Calculated properties

With r²SCAN, we obtain for cubic Cu₃AsF₁₂ (Im3̄m) an occupation n_2p per F atom of 5.6 and a centroid of the occupied F 2p PDOS (EF = 0) of -3.91 eV.